Computed values

Q: What does DFT (r2SCAN) give for L12 YPt3 [Pm-3m]?
A: The elastic stiffness constant C11 is 262 GPa, the elastic stiffness constant C12 is 148 GPa and the elastic stiffness constant C44 is 91.4 GPa.

Task: estimate the DFT (r2SCAN) result for TiW6Cr [P4/mmm].
Answer: elastic stiffness constant C11 444 GPa, elastic stiffness constant C12 223 GPa, elastic stiffness constant C13 185 GPa, elastic stiffness constant C33 475 GPa, elastic stiffness constant C44 115 GPa and elastic stiffness constant C66 140 GPa

Q: What does DFT (r2SCAN) give for MgKPO4 [P21/c]?
A: The elastic stiffness constant C11 is 70.4 GPa, the elastic stiffness constant C12 is 28.4 GPa, the elastic stiffness constant C13 is 37.6 GPa, the elastic stiffness constant C22 is 80.2 GPa, the elastic stiffness constant C23 is 45.2 GPa and the elastic stiffness constant C33 is 96.1 GPa.

Task: estimate the DFT (r2SCAN) result for Al6ZnPd2 [C2/m].
Answer: elastic stiffness constant C44 54.7 GPa, elastic stiffness constant C55 60.5 GPa, elastic stiffness constant C66 50.4 GPa, elastic stiffness constant C15 2.6 GPa, elastic stiffness constant C25 -4.0 GPa and elastic stiffness constant C35 4.9 GPa

Task: estimate the DFT (r2SCAN) result for Ga6MgCa5 [Immm].
Answer: elastic stiffness constant C11 84.1 GPa, elastic stiffness constant C12 23.5 GPa, elastic stiffness constant C13 12.2 GPa, elastic stiffness constant C22 92.2 GPa, elastic stiffness constant C23 25.4 GPa and elastic stiffness constant C33 97.0 GPa

Q: What does DFT (r2SCAN) give for SrGeRuO6 [P-31c]?
A: The elastic stiffness constant C11 is 222 GPa, the elastic stiffness constant C12 is 127 GPa, the elastic stiffness constant C13 is 57.2 GPa, the elastic stiffness constant C33 is 115 GPa, the elastic stiffness constant C44 is 38.5 GPa and the elastic stiffness constant C15 is 22.7 GPa.

Q: What does DFT (r2SCAN) give for MoSb2O6 [P-1]?
A: The elastic stiffness constant C24 is 3.6 GPa, the elastic stiffness constant C25 is 0.3 GPa, the elastic stiffness constant C26 is 8.9 GPa, the elastic stiffness constant C34 is -5.8 GPa, the elastic stiffness constant C35 is -1.8 GPa and the elastic stiffness constant C36 is -9.9 GPa.

Q: What does r2SCAN+U give for Mn4CaSi5O15 [P-1]?
A: The elastic stiffness constant C44 is 54.3 GPa, the elastic stiffness constant C55 is 47.0 GPa, the elastic stiffness constant C66 is 42.0 GPa, the elastic stiffness constant C14 is 4.5 GPa, the elastic stiffness constant C15 is 4.3 GPa and the elastic stiffness constant C16 is 4.9 GPa.